DFT results

Q: What does r²SCAN+rVV10 give for triclinic AgPRb2Se4 in P-1?
A: The energy above hull is 2 meV/atom, the cohesive energy is 3.16 eV/atom and the density is 4.34 g/cm³.

Q: What does r²SCAN+U give for triclinic CuLaO6OsSr in P1?
A: The volume is 12.4 Å³ per atom.

Q: What does r2SCAN give for tetragonal B2Ir2Sc in I4/mmm?
A: The resistivity times mean free path along worst axis is 15.0 ×10⁻¹⁶ Ω m².

Q: What does r²SCAN + spin-orbit coupling give for monoclinic Ag2As3 in C2/m?
A: The valence spin splitting is 0.00 meV, the valence spin splitting coefficient α is 0.00 eV Å, the conduction spin splitting is 0.00 meV and the conduction spin splitting coefficient α is 0.00 eV Å.

Q: What does HSE06 give for monoclinic C3Mg2N6Zn in C2/m (at 16 GPa)?
A: The lowest optical phonon at the zone centre (negative if imaginary) is 154.8 cm⁻¹.

Task: estimate the r²SCAN+rVV10 result for rhombohedral AsSb3 in R-3m.
Answer: mean Bader basin volume (Sb) 27.3 Å³ and mean Bader basin volume (As) 24.1 Å³

Task: estimate the r²SCAN+rVV10 result for a Ni2Si(101) [Pnma]/RbPrSe2(0001) [R-3m] junction (remark: this method failed a lab check: work of separation).
Answer: work of separation 0.36 J/m²

Task: estimate the r2SCAN result for orthorhombic AlHfMo in Imma.
Answer: volume 17.5 Å³ per atom

Task: estimate the r2SCAN result for monoclinic CaHfLa2O6 in P21/c (at 300 K).
Answer: median free path (heat carriers) 33 nm, median speed (heat carriers) 2.9 km/s and median lifetime (heat carriers) 11 ps

Q: What does r²SCAN+rVV10 give for I_{Te} (site 3 of 4) in monoclinic Mo3S4TaTe4 in Pm (1 in 8)?
A: The lattice constant a is 5.831 Å, the lattice constant b is 3.401 Å, the lattice constant c is 13.60 Å, the mean distance from the doped site to its 3 nearest neighbours is 2.783 Å and the change in volume per atom is 0.260 %.

Q: What does HSE06 give for orthorhombic F5MoNaORb2 in Fmm2?
A: The calculated band gap is 2.16 eV.

Q: What does r²SCAN with HSE06 band edges give for F on S's site in AgCu2PS4 in Pmn21 (site 4b at 0.22 0.66 0.63, in the growth that favours it most)?
A: The formation energy with Fermi level in mid gap is 1.50 eV.

Task: estimate the r2SCAN result for tetragonal Mg5Sr4Y in P4/mmm.
Answer: energy of formation -0.05 eV per atom

Q: What does r2SCAN give for tetragonal Al5AsSb4 in I-4m2?
A: The mean electron mass is 0.22 electron masses.

Task: estimate the r2SCAN result for tetragonal FeRuV4 in P4/mmm.
Answer: field gradient Vzz (Fe) -2.45 ×10²¹ V/m², field gradient's asymmetry (Fe) 0.00, field gradient Vzz (Ru) -2.48 ×10²¹ V/m², field gradient's asymmetry (Ru) 0.00, quadrupole coupling size (Ru) 27.6 MHz and highest NQR line (Ru) 8.28 MHz

Task: estimate the r²SCAN+U+rVV10 result for monoclinic CsFeI3 in C2/c.
Answer: net moment 0.00 μB per atom